DFT results

Cu2CdSiSe4(110) [Pmn2_1]/ZnO(10-10) [P6_3mc] | r2SCAN+rVV10 with HSE06 band edges | Ev(Cu2CdSiSe4) - Ev(ZnO): 1.45 eV | Ec(Cu2CdSiSe4) - Ec(ZnO): 0.499 eV
MgGeP2(001) [I-42d]/SrTiO3(110) [Pm-3m], coincidence cell 4 | r2SCAN+rVV10 with HSE06 band edges | Ev(MgGeP2) - Ev(SrTiO3): 2.69 eV | Ec(MgGeP2) - Ec(SrTiO3): 1.44 eV